HSE06 hybrid DFT predicts that cubic Sc4Au4Sn3Ge (P-43m, #215) (remark: doubtful: it includes the strain energy of another functional's geometry) has an excess enthalpy over a mechanical mixture of F-43m ScAuSn and F-43m ScAuGe of 10.69 meV per atom.

r2SCAN+U gives trigonal Ca2VO3 (P-3m1, #164) (remark: without LO-TO splitting) an ω_max(Γ) of 518 cm^-1.

MACE-MPA-0 (machine-learned potential) gives tetragonal BaSr3Hf4O12 (P4/mmm, #123) a shear modulus (VRH average) of 98.19 GPa, an E_Hill of 245.2 GPa, an elastic stiffness c11 of 324.4 GPa, an elastic stiffness c12 of 82.82 GPa, an elastic stiffness c13 of 81.32 GPa and an elastic stiffness c33 of 323.1 GPa.

r2SCAN+U gives triclinic Ni4Ta7VO24 (P1, #1) a largest atomic magnetic moment of 1.71 μ_B, a saturation magnetization of 0.00 T and a ferromagnetic stabilization energy relative to the lowest competing magnetic order of -3 meV per magnetic atom.

r2SCAN+rVV10 with HSE06 band edges gives the point defect La_Bi in rhombohedral BiI3 (remark: further charges may be stable) an emission FWHM at 300 K for hole capture in charge state -2 of 0.37 eV.

r2SCAN meta-GGA predicts that Cu5P (C2/m) has an ε_2^inter(0.5 eV) of 42, an ε_2^inter(0.75 eV) of 40, an ε_2^inter(1 eV) of 36, an ε_2^inter(1.25 eV) of 29, an ε_2^inter(1.5 eV) of 29 and an ε_2^inter(2 eV) of 21.

r2SCAN meta-GGA predicts that tetragonal KInSnCl4 (I4mm, #107) has a non-SOC r2SCAN band gap of 1.77 eV.

r2SCAN+U gives trigonal NiGeAsO6 (P-31c, #163) a bulk modulus B of 176 GPa.

r2SCAN meta-GGA gives monoclinic Ba2RhAg (P21/m, #11) a plasma frequency ω_p of 1.78 eV, a Fermi-surface rms average of v_F of 4.58 ×10⁵ m/s, a ρλ of 74.3 ×10⁻¹⁶ Ω m², a lowest Drude plasma frequency of 1.41 eV, a maximum plasma frequency of 2.30 eV and a ρλ product along the best axis of 46.8 ×10⁻¹⁶ Ω m².

r2SCAN meta-GGA predicts that tetragonal Sc5AgGa2 (I4/mcm, #140) (remark: metallic, and in good metals electrons carry most of the heat) has a B/G of 2.18, a v_l of 5.13 km s⁻¹, a S-wave velocity V_S of 2.74 km s⁻¹, a Debye sound velocity v_D of 3.06 km s⁻¹, a characteristic Debye temperature Θ of 329 K and a κ_min of 0.77 W m-1 K-1.

HSEsol gives cubic CaMgNi4 (F-43m, #216) a theoretical bandgap energy of 0.00 eV.

r2SCAN meta-GGA gives LaCo6Zn6 (Immm) a magnetic moment of 0.65 μ_B/atom.